First-principles data

C40H16Br2N8O2 (C2) by r2SCAN+rVV10 → per-atom electron population of the occupied C(2p) states 2.6, occupied C 2p band center relative to the valence band maximum -5.65 eV, per-atom electron population of the occupied H(1s) states 0.6, occupied H 1s band center relative to the valence band maximum -6.74 eV, per-atom electron population of the occupied O(2p) states 4.7, occupied O 2p band center relative to the valence band maximum -5.13 eV
Na3Cr2P3S12 (P21/c) by r2SCAN → per-atom electron population of the occupied Cr(3d) states 4.7, occupied Cr 3d band center relative to the valence band maximum -1.81 eV, per-atom electron population of the occupied P(3p) states 2.8, per-atom electron population of the occupied S(3p) states 4.6, occupied S 3p band center relative to the valence band maximum -2.44 eV
Zr4Zn2S (C2/m) by r2SCAN → per-atom electron population of the occupied Zr(4d) states 3.3, occupied Zr 4d band center relative to the Fermi level -1.72 eV, per-atom electron population of the occupied Zn(3d) states 9.9, occupied Zn 3d band center relative to the Fermi level -7.10 eV, per-atom electron population of the occupied S(3p) states 4.3, occupied S 3p band center relative to the Fermi level -5.88 eV
LaZnAsN (P63mc) by r2SCAN → per-atom electron population of the occupied La(5d) states 1.7, occupied La 5d band center relative to the Fermi level -2.55 eV, per-atom electron population of the occupied La(4f) states 0.2, occupied La 4f band center relative to the Fermi level -1.17 eV, per-atom electron population of the occupied Zn(3d) states 9.9, occupied Zn 3d band center relative to the Fermi level -6.50 eV
intermetallic Ho5NiPb3 (P6_3/mcm, no. 193) by r2SCAN → per-atom electron population of the occupied Pb(6p) states 3.1, occupied Pb 6p band center relative to the Fermi level -2.22 eV
intermetallic Mg3In2Ga2 (P-1, no. 2) by r2SCAN → per-atom electron population of the occupied Ga(4p) states 2.4, occupied Ga 4p band center relative to the Fermi level -3.17 eV
intermetallic HfZr5In6 (Immm, no. 71) by r2SCAN → per-atom electron population of the occupied Hf(5d) states 3.0, occupied Hf 5d band center relative to the Fermi level -1.73 eV, per-atom electron population of the occupied Zr(4d) states 3.1, occupied Zr 4d band center relative to the Fermi level -1.58 eV, per-atom electron population of the occupied In(5s) states 1.0, occupied In 5s band center relative to the Fermi level -6.20 eV
Cs3LuAs2S8 (P-1, no. 2) by r2SCAN+rVV10 → per-atom electron population of the occupied Cs(5p) states 6.0, occupied Cs 5p band center relative to the valence band maximum -7.42 eV, per-atom electron population of the occupied Lu(5d) states 1.8, per-atom electron population of the occupied Lu(4f) states 14, occupied Lu 4f band center relative to the valence band maximum -3.98 eV, per-atom electron population of the occupied As(4s) states 1.4